DFT results

With r2SCAN, we obtain for α-Mg2P2O7 an electron Fröhlich parameter αe of 2.16, an electron polaron stabilization energy of 180 meV, an electron polaron mass of 0.74 m_e, a hole polaron coupling constant (Froehlich alpha) of 6.07 and an effective LO phonon energy ħω_LO of 81 meV.
With r2SCAN, we obtain for Na3LiWO5 [P-1] an electron Fröhlich parameter αe of 8.11 and an effective LO phonon energy ħω_LO of 69 meV.
With r2SCAN, we obtain for YNb3S6 [P63/mcm] an electron Fröhlich parameter αe of 0.283, an electron polaron stabilization energy of 7.4 meV, an electron polaron mass of 0.53 m_e, a hole polaron coupling constant (Froehlich alpha) of 0.281, a binding energy of the hole polaron of 7.4 meV and a hole effective mass including the polaron correction of 0.52 m_e.
With r2SCAN+rVV10 and r2SCAN, we obtain for AgCu3In4Te8 [P1] an electron Fröhlich parameter αe of 0.087, an electron polaron stabilization energy of 1.8 meV, an electron polaron mass of 0.053 m_e, a hole polaron coupling constant (Froehlich alpha) of 0.253, a binding energy of the hole polaron of 5.1 meV and a hole effective mass including the polaron correction of 0.46 m_e.
Calculations on TlTbTe2 [R-3m] with r2SCAN+rVV10 and r2SCAN yield an electron Fröhlich parameter αe of 1.78, an electron polaron stabilization energy of 28 meV, a hole polaron coupling constant (Froehlich alpha) of 0.825, a binding energy of the hole polaron of 13 meV, a hole effective mass including the polaron correction of 0.23 m_e and an effective LO phonon energy ħω_LO of 16 meV.
Calculations on ordered La2Se0.5S2.5 [Immm] with r2SCAN+rVV10 and r2SCAN yield an electron Fröhlich parameter αe of 2.02, an electron polaron stabilization energy of 64 meV, an electron polaron mass of 0.87 m_e and an effective LO phonon energy ħω_LO of 31 meV.
With r2SCAN, we obtain for La2Pt2O5 [P42/m] an electron Fröhlich parameter αe of 2.18, an electron polaron stabilization energy of 88 meV, an electron polaron mass of 1.8 m_e, a hole polaron coupling constant (Froehlich alpha) of 3.71, a binding energy of the hole polaron of 153 meV and a hole effective mass including the polaron correction of 8.2 m_e.
With r2SCAN, we obtain for GaSnIrS2 [Cm] an electron Fröhlich parameter αe of 0.323, an electron polaron stabilization energy of 9.9 meV, an electron polaron mass of 0.32 m_e, a hole polaron coupling constant (Froehlich alpha) of 0.391, a binding energy of the hole polaron of 12 meV and a hole effective mass including the polaron correction of 0.51 m_e.
With r2SCAN, we obtain for CaWO4 [I41/a] an electron Fröhlich parameter αe of 5.32, an electron polaron stabilization energy of 341 meV, a hole polaron coupling constant (Froehlich alpha) of 4.86, a binding energy of the hole polaron of 310 meV and an effective LO phonon energy ħω_LO of 59 meV.
Calculations on Ca2AlRhO5 [Cmc21] with r2SCAN yield an electron Fröhlich parameter αe of 2.64, an electron polaron stabilization energy of 177 meV, an electron polaron mass of 2.8 m_e, a hole polaron coupling constant (Froehlich alpha) of 3.37, a binding energy of the hole polaron of 222 meV and a hole effective mass including the polaron correction of 5.4 m_e.
Calculations on LiZnP [F-43m] with r2SCAN yield an electron Fröhlich parameter αe of 0.446, an electron polaron stabilization energy of 20 meV, an electron polaron mass of 0.35 m_e, a hole polaron coupling constant (Froehlich alpha) of 0.510, a binding energy of the hole polaron of 23 meV and a hole effective mass including the polaron correction of 0.45 m_e.
Calculations on LuAG (Lu3Al5O12) with r2SCAN yield an electron Fröhlich parameter αe of 2.93, an electron polaron stabilization energy of 220 meV, an electron polaron mass of 1.8 m_e and an effective LO phonon energy ħω_LO of 72 meV.
Calculations on BaMoN3 [C2/m] with r2SCAN yield an electron Fröhlich parameter αe of 2.48, an electron polaron stabilization energy of 111 meV, a hole polaron coupling constant (Froehlich alpha) of 1.77, a binding energy of the hole polaron of 83 meV and an effective LO phonon energy ħω_LO of 46 meV.
Calculations on perovskite BaHfS3 with r2SCAN yield an electron Fröhlich parameter αe of 1.31, an electron polaron stabilization energy of 47 meV, an electron polaron mass of 0.43 m_e and an effective LO phonon energy ħω_LO of 35 meV.
With r2SCAN, we obtain for SrTeO4 [Pbcn] an electron Fröhlich parameter αe of 2.70, an electron polaron stabilization energy of 141 meV, an electron polaron mass of 0.96 m_e, a hole polaron coupling constant (Froehlich alpha) of 7.34 and an effective LO phonon energy ħω_LO of 50 meV.
With r2SCAN, we obtain for cotunnite-type ThS2 an electron Fröhlich parameter αe of 1.51, an electron polaron stabilization energy of 52 meV, an electron polaron mass of 1.1 m_e, a hole polaron coupling constant (Froehlich alpha) of 1.29, a binding energy of the hole polaron of 44 meV and a hole effective mass including the polaron correction of 0.69 m_e.
With r2SCAN+rVV10 and r2SCAN, we obtain for MgTe [P42/mnm] an electron Fröhlich parameter αe of 0.601, an electron polaron stabilization energy of 21 meV, an electron polaron mass of 0.22 m_e, a hole polaron coupling constant (Froehlich alpha) of 1.63, a binding energy of the hole polaron of 59 meV and a hole effective mass including the polaron correction of 1.7 m_e.
With r2SCAN+rVV10 and r2SCAN, we obtain for ordered SnSe0.5S0.5 [Pmn21] an electron Fröhlich parameter αe of 0.454, an electron polaron stabilization energy of 12 meV, an electron polaron mass of 0.27 m_e, a hole polaron coupling constant (Froehlich alpha) of 0.589, a binding energy of the hole polaron of 16 meV and a hole effective mass including the polaron correction of 0.40 m_e.
Calculations on ε-Tm2S3 with r2SCAN yield an electron Fröhlich parameter αe of 2.18, an electron polaron stabilization energy of 86 meV, an electron polaron mass of 1.6 m_e, a hole polaron coupling constant (Froehlich alpha) of 1.93, a binding energy of the hole polaron of 76 meV and a hole effective mass including the polaron correction of 1.3 m_e.
With r2SCAN, we obtain for Ca2HfTiO6 [P21/c] an electron Fröhlich parameter αe of 2.78, an electron polaron stabilization energy of 234 meV, a hole polaron coupling constant (Froehlich alpha) of 3.29, a binding energy of the hole polaron of 280 meV and an effective LO phonon energy ħω_LO of 81 meV.
With r2SCAN+rVV10 and r2SCAN, we obtain for Ba2AlGeP [P21/m] an electron Fröhlich parameter αe of 0.793, an electron polaron stabilization energy of 16 meV, a hole polaron coupling constant (Froehlich alpha) of 0.620, a binding energy of the hole polaron of 13 meV, a hole effective mass including the polaron correction of 0.30 m_e and an effective LO phonon energy ħω_LO of 21 meV.
Calculations on NaIO3 [Pnma] with r2SCAN yield an electron Fröhlich parameter αe of 5.28, an electron polaron stabilization energy of 190 meV, a hole polaron coupling constant (Froehlich alpha) of 6.74 and an effective LO phonon energy ħω_LO of 33 meV.
With r2SCAN+rVV10 and r2SCAN, we obtain for 1T-HfSe2 [P-3m1] an electron Fröhlich parameter αe of 1.34, an electron polaron stabilization energy of 32 meV, an electron polaron mass of 0.69 m_e and an effective LO phonon energy ħω_LO of 23 meV.
Calculations on YPS [Pnma] with r2SCAN yield an electron Fröhlich parameter αe of 0.546, an electron polaron stabilization energy of 18 meV and an effective LO phonon energy ħω_LO of 32 meV.